First-principles data

We ran r²SCAN+rVV10 on BaTaNbS6 (space group P3) and found that its mean Bader charge on barium atoms is 1.57 e, its mean Bader charge on tantalum atoms is 2.21 e, its mean Bader charge on niobium atoms is 2.04 e and its mean Bader charge on sulfur atoms is -0.97 e.

When SiPN3 (space group Cc, monoclinic) is calculated with r2SCAN, the mean Bader charge on silicon atoms is 3.23 e, the mean Bader charge on phosphorus atoms is 3.62 e and the mean Bader charge on nitrogen atoms is -2.28 e.

We ran r2SCAN on α-CsHF2 and found that its mean Bader charge on cesium atoms is 0.93 e, its mean Bader charge on hydrogen atoms is 0.73 e and its mean Bader charge on fluorine atoms is -0.83 e.

When Ga2RaSb2O7 (space group R32, rhombohedral) is calculated with r2SCAN, the mean Bader charge on radium atoms is 1.74 e, the mean Bader charge on gallium atoms is 1.94 e, the mean Bader charge on antimony atoms is 1.86 e and the mean Bader charge on oxygen atoms is -1.33 e.

When La2Nb3Si4 (space group P21/c) is calculated with r2SCAN, the mean Bader charge on lanthanum atoms is 1.28 e, the mean Bader charge on niobium atoms is 0.78 e and the mean Bader charge on silicon atoms is -1.22 e.

When GaHf2Ge (space group P2_1/m, monoclinic) is calculated with r2SCAN, the mean Bader charge on hafnium atoms is 1.37 e, the mean Bader charge on gallium atoms is -1.18 e and the mean Bader charge on germanium atoms is -1.55 e.

When C10H9N3O3 (space group P-1, triclinic) is calculated with r²SCAN+rVV10, the mean Bader charge on carbon atoms is 0.33 e, the mean Bader charge on hydrogen atoms is 0.22 e, the mean Bader charge on oxygen atoms is -1.22 e and the mean Bader charge on nitrogen atoms is -0.56 e.

When BiNa2K4P (space group P-6m2, hexagonal) is calculated with r²SCAN+rVV10, the mean Bader charge on potassium atoms is 0.70 e, the mean Bader charge on sodium atoms is 0.75 e, the mean Bader charge on bismuth atoms is -2.12 e and the mean Bader charge on phosphorus atoms is -2.18 e.

When VNiSbO6 (space group P-31c, trigonal) is calculated with r²SCAN+U, the mean Bader charge on nickel atoms is 1.44 e, the mean Bader charge on vanadium atoms is 2.39 e, the mean Bader charge on antimony atoms is 3.07 e and the mean Bader charge on oxygen atoms is -1.15 e.

We ran r²SCAN+U on NaPuP2O8 (space group C2/m, monoclinic) and found that its mean Bader charge on sodium atoms is 0.92 e, its mean Bader charge on plutonium atoms is 2.79 e, its mean Bader charge on phosphorus atoms is 3.86 e and its mean Bader charge on oxygen atoms is -1.43 e.

When SrGe2 (space group P6_3mc, hexagonal) is calculated with r2SCAN, the mean Bader charge on strontium atoms is 1.35 e and the mean Bader charge on germanium atoms is -0.67 e.

When CaAu8 (space group I4/mmm) is calculated with r2SCAN, the mean Bader charge on calcium atoms is 1.41 e and the mean Bader charge on gold atoms is -0.18 e.

We ran r2SCAN on Sr5Si7 (space group P-62m, hexagonal) and found that its mean Bader charge on strontium atoms is 1.31 e and its mean Bader charge on silicon atoms is -0.93 e.

We ran r²SCAN+rVV10 on C16H18Cu3N2O18P4 (space group P-1, triclinic) and found that its mean Bader charge on nitrogen atoms is -1.37 e, its mean Bader charge on hydrogen atoms is 0.28 e, its mean Bader charge on copper atoms is 1.28 e, its mean Bader charge on carbon atoms is 0.27 e, its mean Bader charge on phosphorus atoms is 3.62 e and its mean Bader charge on oxygen atoms is -1.39 e.

We ran r²SCAN+rVV10 on C16H11BrI2Te (space group P-1, triclinic) and found that its mean Bader charge on carbon atoms is -0.07 e, its mean Bader charge on hydrogen atoms is 0.07 e, its mean Bader charge on tellurium atoms is 1.14 e, its mean Bader charge on iodine atoms is -0.38 e and its mean Bader charge on bromine atoms is -0.10 e.

We ran r2SCAN on AlRu2Y2 (space group C2/c, monoclinic) and found that its mean Bader charge on yttrium atoms is 1.57 e, its mean Bader charge on ruthenium atoms is -2.16 e and its mean Bader charge on aluminum atoms is 1.17 e.